Simulation summary

## Ca2MgPAs (Cmc21), (100) surface, 8.4 Å film
OFR2 results
surface ionization potential: 3.75 eV

## LiCu5V2S8 (P-42m), (001) surface
r²SCAN results
surface ionization potential: 3.61 eV

## SiS2 (P21/c), (001) surface, ending in 2 S over S, from the bulk band edges
r2SCAN+rVV10 results
surface ionization potential: 6.68 eV

## cubic Ga2In6PtO8 (Fm-3m, No. 225), (111) facet, outermost layer 3 O, subsurface In3Ga, from the bulk band edges
r²SCAN results
surface ionization potential: 5.49 eV

## monoclinic SnHfCa2N4 (P2/m, No. 10), (111) facet, outermost layer 2 N, subsurface Ca2HfSn, from the bulk band edges
HSE06 results
surface ionization potential: 4.16 eV

## orthorhombic AlGaAsSb (Pmm2, No. 25), (100) facet, 14.6 Å thin film
r²SCAN results
surface ionization potential: 4.90 eV

## Cs5AuAs2 (R-3m), (11-20) surface, 15.3 Å film
GGA-PBEsol results
surface ionization potential: 1.97 eV

## tetragonal ZnBePo2 (I-42d, No. 122), (110) facet
r2SCAN+rVV10 results
surface ionization potential: 4.92 eV

## orthorhombic Sr2SiO4 (distrontium silicate) (Fddd, No. 70), (011) facet, outermost layer Sr, subsurface O, from the bulk band edges
r²SCAN results
surface ionization potential: 5.68 eV

## CsBa2Cr2F11 (I4/mmm), (001) surface, ending in CsF over Cr, from the bulk band edges
HSE06 results
surface ionization potential: 6.93 eV

## monoclinic ZnBe2Te3 (Cc, No. 9), (010) facet, 12.2 Å thin film
GGA-PBEsol results
surface ionization potential: 5.19 eV

## cubic perovskite caesium germanium bromide, (221) facet, outermost layer CsBr, subsurface GeBr2, from the bulk band edges
HSE06 results
surface ionization potential: 4.02 eV

## SnSbBS4 (P21), (001) surface, ending in SbS over BS, from the bulk band edges
HSE06 results
surface ionization potential: 5.67 eV

## orthorhombic Hg2CdS3 (Cmc21, No. 36), (100) facet, 6.2 Å thin film
MS1 results
surface ionization potential: 6.04 eV

## triclinic C18H10N4O4Zn (P-1, No. 2), (01-1) facet, outermost layer half a plane of C, subsurface H, from the bulk band edges
HSE06 results
surface ionization potential: 6.73 eV

## angelellite (Fe4O11As2), (001) facet, outermost layer O, subsurface Fe, from the bulk band edges
HSE06 results
surface ionization potential: 7.70 eV

## tetragonal Ruddlesden-Popper Hf2Sr3O7, (101) facet, outermost layer half a plane of Sr, subsurface O, Sr and O, from the bulk band edges
HSE06 results
surface ionization potential: 4.99 eV

## tetragonal CdCs3Cl5 (I4/mcm, No. 140), (100) facet, outermost layer Cs (out of CsCl2), subsurface 2 Cl (out of CsCl2) and CsCdCl, from the bulk band edges
HSE06 results
surface ionization potential: 5.16 eV

## orthorhombic Gd2Ti2O7 (gadolinium titanate) (Cmc21, No. 36), (100) facet, outermost layer Gd2Ti2O7, subsurface Gd2Ti2O7, from the bulk band edges
r²SCAN results
surface ionization potential: 5.67 eV

## ScOI (scandium oxyiodide), substitutional Br impurity at the I site (Br(I)) (2-fold site) in a sheet, with 12.5% bromine
r²SCAN results
remark: doubtful
ionization potential: 6.09 eV

## PtSnTe (P213), (210) surface, ending in Sn over Pt, from the bulk band edges
HSE06 results
surface ionization potential: 4.73 eV

## tetragonal NiBa2F6 (I4/mmm, No. 139), (001) facet, outermost layer NiF2, subsurface F, from the bulk band edges
r2SCAN+U results
surface ionization potential: 6.57 eV

## CsTeSe3 (P21/c), (10-2) surface
r2SCAN+rVV10 results
surface ionization potential: 3.54 eV

## In3AlN4 (Cm), (001) surface, ending in half a plane of In over N, from the bulk band edges
HSE06 results
surface ionization potential: 4.84 eV

## chalcopyrite BeSiAs2 (I-42d), (101) surface, ending in half a plane of As over Be, from the bulk band edges
HSE06 results
surface ionization potential: 5.09 eV

## IrAsTe (P21/c), (001) surface, 9.3 Å film
LAK results
surface ionization potential: 4.80 eV

## chalcopyrite Ga2SbAs, (101) facet, outermost layer half a plane of Ga, subsurface Sb, from the bulk band edges
HSE06 results
surface ionization potential: 4.97 eV

## tetragonal CdHgSe2 (I-42d, No. 122), (110) facet, outermost layer CdHgSe2, subsurface CdHgSe2, from the bulk band edges
HSE06 results
surface ionization potential: 5.99 eV

## rhombohedral BeZnS2 (R3m, No. 160), (11-20) facet
r²SCAN results
surface ionization potential: 6.35 eV

## monoclinic Ni2BaS4 (P21/m, No. 11), (001) facet, outermost layer BaS, subsurface BaS, from the bulk band edges
r²SCAN results
surface ionization potential: 4.30 eV

## trigonal Al3TbCl12 (P3112, No. 151), (10-10) facet, outermost layer 2 Cl, subsurface 2 Cl (out of TbCl2), 2 Al, 2 Cl, 2 Cl, 2 Cl and Tb2Cl6, from the bulk band edges
HSE06 results
remark: 4f levels left out
surface ionization potential: 9.33 eV

## trigonal PtP2O6F2 (P-3, No. 147), (01-13) facet, outermost layer F, subsurface half a plane of O, P, O, O, F, Pt and O, from the bulk band edges
r2SCAN+rVV10 results
surface ionization potential: 7.98 eV